First-principles data

r2SCAN meta-GGA gives SnCrRh<sub>2</sub> [I4/mmm] a V<sub>zz</sub>(Sn) of -1.81 ×10²¹ V/m² and a Sn quadrupolar asymmetry parameter η<sub>Q</sub> of 0.00.

r²SCAN+rVV10 predicts that La<sub>8</sub>SiSb<sub>5</sub> [I-4] has a V<sub>zz</sub>(Si) of 1.84 ×10²¹ V/m² and a Si quadrupolar asymmetry parameter η<sub>Q</sub> of 0.00.

r²SCAN+rVV10 predicts that C<sub>13</sub>H<sub>17</sub>FO<sub>2</sub> [C2] has a V<sub>zz</sub>(F) of 27.3 ×10²¹ V/m² and a F quadrupolar asymmetry parameter η<sub>Q</sub> of 0.16.

r²SCAN+U predicts that CeLaO<sub>2</sub>Cl<sub>2</sub> [P4mm] has a V<sub>zz</sub>(La) of 5.00 ×10²¹ V/m², a La quadrupolar asymmetry parameter η<sub>Q</sub> of 0.13, a size of the La NMR quadrupolar coupling C<sub>Q</sub> of 24.9 MHz, a maximum lanthanum nuclear quadrupole resonance (NQR) frequency of 5.33 MHz, a V<sub>zz</sub>(O) of -0.43 ×10²¹ V/m² and an O quadrupolar asymmetry parameter η<sub>Q</sub> of 0.54.

r2SCAN meta-GGA predicts that MgY<sub>3</sub>N [Cmmm] has a V<sub>zz</sub>(Mg) of 0.77 ×10²¹ V/m², a Mg quadrupolar asymmetry parameter η<sub>Q</sub> of 0.15, a size of the Mg NMR quadrupolar coupling C<sub>Q</sub> of 3.73 MHz, a maximum magnesium nuclear quadrupole resonance (NQR) frequency of 1.11 MHz, a V<sub>zz</sub>(N) of -0.36 ×10²¹ V/m² and a N quadrupolar asymmetry parameter η<sub>Q</sub> of 0.12.

r2SCAN meta-GGA predicts that Ga<sub>3</sub>MgBa<sub>3</sub> [P6<sub>3</sub>/mmc] has a V<sub>zz</sub>(Mg) of -0.24 ×10²¹ V/m², a Mg quadrupolar asymmetry parameter η<sub>Q</sub> of 0.02, a size of the Mg NMR quadrupolar coupling C<sub>Q</sub> of 1.14 MHz and a maximum magnesium nuclear quadrupole resonance (NQR) frequency of 0.343 MHz.

r²SCAN+U gives Np<sub>2</sub>CaK<sub>3</sub>O<sub>9</sub> [P3m1] a V<sub>zz</sub>(Ca) of -0.35 ×10²¹ V/m², a Ca quadrupolar asymmetry parameter η<sub>Q</sub> of 0.00, a size of the Ca NMR quadrupolar coupling C<sub>Q</sub> of 0.343 MHz and a maximum calcium nuclear quadrupole resonance (NQR) frequency of 0.074 MHz.

r²SCAN+rVV10 predicts that HgBaGeSe<sub>4</sub> [Ama2] has a V<sub>zz</sub>(Ba) of 5.38 ×10²¹ V/m², a Ba quadrupolar asymmetry parameter η<sub>Q</sub> of 0.74, a size of the Ba NMR quadrupolar coupling C<sub>Q</sub> of 30.7 MHz, a maximum barium nuclear quadrupole resonance (NQR) frequency of 16.7 MHz, a V<sub>zz</sub>(Ge) of -2.71 ×10²¹ V/m² and a Ge quadrupolar asymmetry parameter η<sub>Q</sub> of 0.57.

r2SCAN meta-GGA gives Ag<sub>2</sub>NiLa<sub>6</sub> [P2<sub>1</sub>/c] a V<sub>zz</sub>(Ni) of 4.83 ×10²¹ V/m², a Ni quadrupolar asymmetry parameter η<sub>Q</sub> of 0.10, a size of the Ni NMR quadrupolar coupling C<sub>Q</sub> of 18.9 MHz, a maximum nickel nuclear quadrupole resonance (NQR) frequency of 9.47 MHz, a V<sub>zz</sub>(Ag) of 7.63 ×10²¹ V/m² and an Ag quadrupolar asymmetry parameter η<sub>Q</sub> of 0.57.

r2SCAN meta-GGA predicts that AlLaH<sub>6</sub> [R-3m] has a V<sub>zz</sub>(La) of -0.33 ×10²¹ V/m², a La quadrupolar asymmetry parameter η<sub>Q</sub> of 0.00, a size of the La NMR quadrupolar coupling C<sub>Q</sub> of 1.67 MHz, a maximum lanthanum nuclear quadrupole resonance (NQR) frequency of 0.357 MHz, a V<sub>zz</sub>(Al) of -1.96 ×10²¹ V/m² and an Al quadrupolar asymmetry parameter η<sub>Q</sub> of 0.00.

r2SCAN meta-GGA predicts that ZnRuNiZr [Pmmm] has a V<sub>zz</sub>(Zr) of -2.34 ×10²¹ V/m², a Zr quadrupolar asymmetry parameter η<sub>Q</sub> of 0.68, a size of the Zr NMR quadrupolar coupling C<sub>Q</sub> of 9.95 MHz, a maximum zirconium nuclear quadrupole resonance (NQR) frequency of 2.78 MHz, a V<sub>zz</sub>(Ni) of 3.00 ×10²¹ V/m² and a Ni quadrupolar asymmetry parameter η<sub>Q</sub> of 0.80.

r2SCAN meta-GGA gives ZnTh<sub>2</sub> [I4/mcm] a V<sub>zz</sub>(Th) of -55.1 ×10²¹ V/m², a Th quadrupolar asymmetry parameter η<sub>Q</sub> of 0.42, a size of the Th NMR quadrupolar coupling C<sub>Q</sub> of 4142 MHz, a maximum thorium nuclear quadrupole resonance (NQR) frequency of 1203 MHz, a V<sub>zz</sub>(Zn) of 2.40 ×10²¹ V/m² and a Zn quadrupolar asymmetry parameter η<sub>Q</sub> of 0.00.

r2SCAN meta-GGA predicts that SnCo [Pnma] has a V<sub>zz</sub>(Co) of 3.97 ×10²¹ V/m², a Co quadrupolar asymmetry parameter η<sub>Q</sub> of 0.77, a size of the Co NMR quadrupolar coupling C<sub>Q</sub> of 40.3 MHz, a maximum cobalt nuclear quadrupole resonance (NQR) frequency of 8.10 MHz, a V<sub>zz</sub>(Sn) of -9.56 ×10²¹ V/m² and a Sn quadrupolar asymmetry parameter η<sub>Q</sub> of 0.51.

r2SCAN meta-GGA predicts that Aurivillius-phase Ti<sub>5</sub>Bi<sub>4</sub>Ca<sub>2</sub>O<sub>18</sub> has a V<sub>zz</sub>(Ca) of 1.77 ×10²¹ V/m², a Ca quadrupolar asymmetry parameter η<sub>Q</sub> of 0.63, a size of the Ca NMR quadrupolar coupling C<sub>Q</sub> of 1.74 MHz and a maximum calcium nuclear quadrupole resonance (NQR) frequency of 0.358 MHz.

r²SCAN+rVV10 predicts that Ni5CoTe12 [C2/m] has a V<sub>zz</sub>(Co) of 2.08 ×10²¹ V/m², a Co quadrupolar asymmetry parameter η<sub>Q</sub> of 0.05, a size of the Co NMR quadrupolar coupling C<sub>Q</sub> of 21.1 MHz and a maximum cobalt nuclear quadrupole resonance (NQR) frequency of 4.52 MHz.

r2SCAN meta-GGA gives HgRb<sub>2</sub>GeO<sub>4</sub> [I-4] a V<sub>zz</sub>(Ge) of 2.43 ×10²¹ V/m², a Ge quadrupolar asymmetry parameter η<sub>Q</sub> of 0.00, a size of the Ge NMR quadrupolar coupling C<sub>Q</sub> of 11.5 MHz, a maximum germanium nuclear quadrupole resonance (NQR) frequency of 1.92 MHz, a V<sub>zz</sub>(O) of 9.86 ×10²¹ V/m² and an O quadrupolar asymmetry parameter η<sub>Q</sub> of 0.41.

r²SCAN+rVV10 predicts that AuCuBa<sub>2</sub>Sb<sub>2</sub> [P-6m2] has a V<sub>zz</sub>(Ba) of -2.40 ×10²¹ V/m², a Ba quadrupolar asymmetry parameter η<sub>Q</sub> of 0.00, a size of the Ba NMR quadrupolar coupling C<sub>Q</sub> of 13.7 MHz, a maximum barium nuclear quadrupole resonance (NQR) frequency of 6.83 MHz, a V<sub>zz</sub>(Cu) of 7.88 ×10²¹ V/m² and a Cu quadrupolar asymmetry parameter η<sub>Q</sub> of 0.00.

r2SCAN meta-GGA predicts that Ni<sub>4</sub>VZr<sub>4</sub>P<sub>4</sub> [I4/m] has a V<sub>zz</sub>(Zr) of -3.01 ×10²¹ V/m², a Zr quadrupolar asymmetry parameter η<sub>Q</sub> of 0.58, a size of the Zr NMR quadrupolar coupling C<sub>Q</sub> of 12.8 MHz, a maximum zirconium nuclear quadrupole resonance (NQR) frequency of 3.63 MHz, a V<sub>zz</sub>(V) of -2.02 ×10²¹ V/m² and a V quadrupolar asymmetry parameter η<sub>Q</sub> of 0.00.

r2SCAN meta-GGA predicts that SnPt<sub>2</sub>Y<sub>2</sub> [Cmmm] has a V<sub>zz</sub>(Y) of 4.03 ×10²¹ V/m², an Y quadrupolar asymmetry parameter η<sub>Q</sub> of 0.64, a V<sub>zz</sub>(Sn) of 15.7 ×10²¹ V/m² and a Sn quadrupolar asymmetry parameter η<sub>Q</sub> of 0.72.

r2SCAN meta-GGA gives Cu<sub>3</sub>MoZr<sub>4</sub> [P4/mmm] a V<sub>zz</sub>(Mo) of 8.21 ×10²¹ V/m², a Mo quadrupolar asymmetry parameter η<sub>Q</sub> of 0.00, a size of the Mo NMR quadrupolar coupling C<sub>Q</sub> of 4.37 MHz and a maximum molybdenum nuclear quadrupole resonance (NQR) frequency of 1.31 MHz.

r2SCAN meta-GGA predicts that HgNa<sub>3</sub>Cs [P2<sub>1</sub>/m] has a V<sub>zz</sub>(Cs) of -3.97 ×10²¹ V/m², a Cs quadrupolar asymmetry parameter η<sub>Q</sub> of 0.19, a size of the Cs NMR quadrupolar coupling C<sub>Q</sub> of 0.329 MHz and a maximum cesium nuclear quadrupole resonance (NQR) frequency of 0.070 MHz.

r²SCAN+rVV10 predicts that ThAuNaTe<sub>3</sub> [Cmcm] has a V<sub>zz</sub>(Na) of 0.24 ×10²¹ V/m², a Na quadrupolar asymmetry parameter η<sub>Q</sub> of 0.99, a size of the Na NMR quadrupolar coupling C<sub>Q</sub> of 0.594 MHz, a maximum sodium nuclear quadrupole resonance (NQR) frequency of 0.342 MHz, a V<sub>zz</sub>(Th) of 8.87 ×10²¹ V/m² and a Th quadrupolar asymmetry parameter η<sub>Q</sub> of 0.28.

r²SCAN+rVV10 gives MnCs<sub>2</sub>Te<sub>2</sub> [Ibam] a V<sub>zz</sub>(Cs) of -3.14 ×10²¹ V/m², a Cs quadrupolar asymmetry parameter η<sub>Q</sub> of 0.34, a size of the Cs NMR quadrupolar coupling C<sub>Q</sub> of 0.261 MHz, a maximum cesium nuclear quadrupole resonance (NQR) frequency of 0.055 MHz, a V<sub>zz</sub>(Mn) of -1.13 ×10²¹ V/m² and a Mn quadrupolar asymmetry parameter η<sub>Q</sub> of 0.68.

r2SCAN meta-GGA predicts that TaCoAs [Pnma] has a V<sub>zz</sub>(Ta) of -9.33 ×10²¹ V/m², a Ta quadrupolar asymmetry parameter η<sub>Q</sub> of 0.80, a size of the Ta NMR quadrupolar coupling C<sub>Q</sub> of 715 MHz, a maximum tantalum nuclear quadrupole resonance (NQR) frequency of 143 MHz, a V<sub>zz</sub>(Co) of 1.64 ×10²¹ V/m² and a Co quadrupolar asymmetry parameter η<sub>Q</sub> of 0.17.